Simulation summary

Within MACE-MPA-0+D3(BJ) (machine-learned potential), Bi2Sr3Se6 (R-3m) (remark: without LO-TO splitting) is found to have an ω_max(Γ) of 196 cm⁻¹.

Within DFT-HSE06, Rb2TiCl2I4 (C2/m) (remark: without LO-TO splitting) is found to have an ω_max(Γ) of 367 cm⁻¹.

Within DFT-r2SCAN, SrZnOS (P63mc) (remark: without LO-TO splitting) is found to have an ω_max(Γ) of 618 cm⁻¹.

NiAs-type CoS (P63/mmc) was studied in SevenNet-0 (machine-learned potential) (remark: without LO-TO splitting), where its ω_max(Γ) equals 309 cm⁻¹.

Within MACE-MPA-0 (machine-learned potential), Al5Co4Zr (P4/mmm) (remark: without LO-TO splitting) is found to have an ω_max(Γ) of 368 cm⁻¹.

Within DFT-r2SCAN, AgPS2 (C2/c) (remark: without LO-TO splitting) is found to have an ω_max(Γ) of 486 cm⁻¹.

Al2GaScO6 (C2/c) was studied in DFT-r2SCAN (remark: without LO-TO splitting), where its ω_max(Γ) equals 812 cm⁻¹.

GaAl2P3 (Immm) was studied in PET-OMAD-S (machine-learned potential) (remark: without LO-TO splitting), where its ω_max(Γ) equals 311 cm⁻¹.

Ir2Al3 (P-3m1) was studied in MACE-MPA-0 (machine-learned potential) (remark: without LO-TO splitting), where its ω_max(Γ) equals 340 cm⁻¹.

Within DFT-r2SCAN, KInF4 (Pnma) (remark: without LO-TO splitting) is found to have an ω_max(Γ) of 560 cm⁻¹.

RhSO4F (P-1) was studied in DFT-r2SCAN (remark: without LO-TO splitting), where its ω_max(Γ) equals 1145 cm⁻¹.

IrSr4O6 (R-3c) was studied in PBEsol+U (remark: without LO-TO splitting), where its ω_max(Γ) equals 581 cm⁻¹.

LiGeSbO5 (C2/c) was studied in DFT-r2SCAN (remark: has imaginary modes; without LO-TO splitting), where its ω_max(Γ) equals 871 cm⁻¹.

Within PET-OMAD-S (machine-learned potential), AgRhRu2 (Pmmm) (remark: without LO-TO splitting) is found to have an ω_max(Γ) of 228 cm⁻¹.

Within r2SCAN+rVV10, Cd2SrCs2Te4 (C2/m) (remark: without LO-TO splitting) is found to have an ω_max(Γ) of 163 cm⁻¹.

Within r2SCAN+rVV10, GeSb2Se4 (R3m) (remark: without LO-TO splitting) is found to have an ω_max(Γ) of 217 cm⁻¹.